HSE06 + spin-orbit coupling run on rhombohedral Li₇O₆Ta (No. 146), n-type carriers finished: highest power factor normalised by the relaxation time at 300 K = 25 ×10¹⁰ W/(m K² s), highest power factor normalised by the relaxation time at 600 K = 28 ×10¹⁰ W/(m K² s), highest power factor normalised by the relaxation time at 900 K = 27 ×10¹⁰ W/(m K² s)
r2SCAN run on 4H-CSi, nearest-neighbor Si_C–Nᵢ pair (remark: Si_C–N_i(0) is lower with its parts further apart; Si_C–N_i can rearrange into a lower defect) finished: metastable charge-state transition level (1+/0) referenced to the VBM = 1.80 eV, metastable acceptor ionization energy (0/1−) = 1.96 eV
HSE06 + spin-orbit coupling run on orthorhombic BaMg₅Si₃ (No. 63) finished: intrinsic σ/τ at 300 K = 0.66 ×10¹⁸ per Ω m s, intrinsic σ/τ at 600 K = 3.5 ×10¹⁸ per Ω m s, intrinsic σ/τ at 900 K = 8.1 ×10¹⁸ per Ω m s
r2SCAN run on Ba4PdTaO8 (Cmmm) finished: m_e* (DOS) = 3.4 m₀, effective conduction band density of states (300 K) = 1.6e+20 cm⁻³, energy separation to the next conduction band of the same spin = 0.52 eV, effective mass of a hole (m*_h) = 0.95 m₀, DOS effective mass m*_DOS (holes) = 4.0 m₀, effective density of states in the valence band at 300 K = 2e+20 cm⁻³
r2SCAN run on monoclinic LaP₃Si (No. 14), temperature: 300 K finished: phonon frequency at 50% of cumulative κ_lat (grain size 100 nm) = 63 cm-1, phonon frequency at 90% of cumulative κ_lat (grain size 100 nm) = 176 cm-1
r²SCAN+rVV10 run on rhombohedral InSn₄Te₅ (No. 166) finished: dip position in the reflection spectrum = 480 nm, minimum reflectance of the dip = 63 %
SevenNet-l3i5 (machine-learned potential) run on Y6Ge2Te3Se (C2) finished: VRH shear modulus G = 25.70 GPa, Hill-averaged Young's modulus = 67.06 GPa, max. Γ phonon freq. (computed cell) = 193.3 cm-1, energy relative to the composition-weighted average of Y₃GeTe₂ and Y₃GeSe₂ in their Immm forms = 6.750 meV per atom, Voigt-Reuss-Hill Poisson ratio ν_VRH = 0.305, polycrystalline longitudinal elastic wave velocity v_l = 3.996 km s⁻¹
r2SCAN run on hexagonal NdTlZn (No. 194) finished: resistivity–mean free path product along the worst axis = 51.5 ×10⁻¹⁶ Ω m²